Fm-3m KBr(110) on P63mc CdSe(10-10), fit 2 was studied in r2SCAN+rVV10, where its ideal work of separation (W$_{sep}$) equals 0.283 J/m², its shortest interfacial contact distance equals 2.72 angstrom and its interfacial dipole energy equals -1.37 eV.

amorphous Ga42Ge30W20In8 oxide was studied in r2SCAN+rVV10 (remark: a learned potential made the glass; this method failed its lab check; its conductivities tend to be low), where its thermal conductivity at 100 K from Allen-Feldman theory equals 0.329 W/mK, its thermal conductivity at 150 K from Allen-Feldman theory equals 0.418 W/mK, its thermal conductivity at 200 K from Allen-Feldman theory equals 0.475 W/mK, its thermal conductivity at 250 K from Allen-Feldman theory equals 0.514 W/mK, its thermal conductivity at 400 K from Allen-Feldman theory equals 0.582 W/mK and its thermal conductivity at 500 K from Allen-Feldman theory equals 0.605 W/mK.